According to DFT (PBE), LiZrNbCu (space group Pmm2) has a unit cell volume of 132.9 Å³ and a number of atoms in the cell of 8.

At the DFT (r2SCAN) level, ZrHf3CN3 (space group Pmmm, no. 47) shows a volume of the conventional unit cell (Z = 1) of 95.48 Å³ and a volume per atom of 11.94 Å³.

According to LAK, Pb3SiO (space group Pm-3m) has a volume of the conventional unit cell of 130.8 Å³ and a number of atoms in the cell of 5.

According to SevenNet-0 (machine-learned potential), Ta8Nb2MnMo (space group I4/mmm) has a unit cell volume (24 atoms) of 418.9 Å³ and a volume per atom of 17.45 Å³.